{"compound": "HfIrZn(021)", "space_group": "Cmcm", "method": "r2SCAN", "work function [eV]": 3.61}
{"compound": "C5H9N2O8Sm", "space_group": "C2221", "method": "r2SCAN+rVV10 shifted to the HSE06 gap", "remark": "4f levels left out", "onset of direct absorption at 1 per μm [eV]": 6.47, "computed onset above band gap [eV]": 0.08, "onset of direct absorption at 10 per μm [eV]": 6.78, "direct absorption at 589 nm [per μm]": 0.00, "efficiency of an ideal solar cell 0.5 μm thick by direct absorption [%]": 0.0}
{"compound": "Ca2PdCu", "space_group": "P2_1/m", "method": "r2SCAN", "mean Bader basin volume (Ca) [Å³]": 15.5, "mean Bader basin volume (Pd) [Å³]": 34.7, "mean Bader basin volume (Cu) [Å³]": 28.4}
{"compound": "Sr3In2Al2", "space_group": "C2/m", "method": "r2SCAN", "quadrupole coupling size (Al) [MHz]": 6.36, "highest NQR line (Al) [MHz]": 1.82}
{"compound": "La2Cu3GaAl4", "space_group": "P-4m2", "method": "r2SCAN", "resistivity times mean free path along worst axis [×10⁻¹⁶ Ω m²]": 24.2}
{"compound": "Ag2Ga", "space_group": "Cmcm", "method": "r2SCAN", "states at the Fermi level [per eV per atom]": 0.27}
{"compound": "CuAlTeSe", "space_group": "I2_12_12_1", "system": "carriers: electrons", "method": "full matrix elements in PBEsol, on HSE06's bands", "electron mobility from full matrix elements [cm²/(V s)]": 1600}
{"compound": "Sc3Cu8Ag", "space_group": "P3m1", "method": "r2SCAN", "mean Bader basin volume (Sc) [Å³]": 11.2, "mean Bader basin volume (Cu) [Å³]": 14.9, "mean Bader basin volume (Ag) [Å³]": 18.9}
{"compound": "InAlN2", "space_group": "Pmc21", "method": "r2SCAN+rVV10", "bulk modulus [GPa]": 175}
{"compound": "monoclinic Gd2MoO6(100)", "system": "O-terminated, with O and Gd beneath", "method": "r2SCAN", "moment within spheres of topmost atoms (Gd) [μB]": 6.75}
{"compound": "AlTiW2O8", "space_group": "P-1", "method": "r2SCAN+U", "volume [Å³/atom]": 10.5}
{"compound": "Ba3CeS7", "space_group": "Imm2", "method": "r2SCAN+rVV10", "formation energy [eV/atom]": -1.97}
{"compound": "Au2Cu2SnIn", "space_group": "I4mm", "method": "r2SCAN", "density [g/cm³]": 11.69, "mean distance to the nearest neighbour [Å]": 2.690, "lattice constant a [Å]": 4.037, "lattice constant c [Å]": 13.16, "mean distance from the In site to its 9 nearest neighbours [Å]": 2.875}
{"compound": "C6H2Cl3I", "space_group": "P21/c", "method": "HSE06", "computed band gap [eV]": 4.27}
{"compound": "VPO4", "space_group": "Pnma", "method": "HSE06", "electronic permittivity": 3.28, "refractive index": 1.81, "birefringence": 0.106, "reflectance below the gap": 0.083, "electronic polarisability [Å³ per formula unit]": 7.22}
{"compound": "Fr3InSb2", "space_group": "Ibam", "method": "r2SCAN+rVV10", "nearest neighbours (In–Sb) [Å]": 2.93, "nearest neighbours (Fr–Sb) [Å]": 3.80}
{"compound": "La7YAl8O24", "space_group": "Pm-3m", "method": "r2SCAN", "energy above hull [meV/atom]": 20, "cohesive energy [eV/atom]": 6.81, "density [g/cm³]": 6.41}
{"compound": "Y2Pd4Zn5", "space_group": "Fmmm", "method": "r2SCAN", "reflectance (450 nm) [%]": 46, "reflectance (550 nm) [%]": 53, "reflectance (633 nm) [%]": 61, "reflectance (650 nm) [%]": 62}
{"compound": "Sr2PtAu3", "space_group": "R-3m", "method": "MACE-MPA-0 (machine-learned potential)", "lowest optical phonon at the zone centre (negative if imaginary) [cm⁻¹]": 48.24}
{"compound": "Ag11Mg11Fe3AlO3F39", "space_group": "P3", "method": "r2SCAN", "volume [Å³/atom]": 11.7}
{"compound": "y-Y2Si2O7(011)", "system": "O-terminated, with O beneath", "method": "r2SCAN", "surface energy [J/m2]": 1.20}
{"compound": "cubic Laves phase NaAu2(110)", "system": "Au-terminated, with NaAu beneath and, on the other side, NaAu-terminated, with Au beneath", "method": "r2SCAN", "mean surface energy [J/m²]": 0.86, "mean tensile surface stress averaged over directions [N/m]": 0.5}
{"compound": "La2Cu2In", "space_group": "Pbam", "method": "r2SCAN", "states at the Fermi level per eV per atom of its element (La 5d)": 1.09, "states at the Fermi level per eV per atom of its element (La 4f)": 0.13, "states at the Fermi level per eV per atom of its element (Cu 3d)": 0.076, "states at the Fermi level per eV per atom of its element (In 5s)": 0.037, "states at the Fermi level per eV per atom of its element (In 5p)": 0.69}
{"compound": "KCaPu2Br8", "space_group": "P2/m", "method": "r2SCAN+rVV10", "magnetisation [T]": 0.30, "spin polarisation at Fermi level [%]": 100}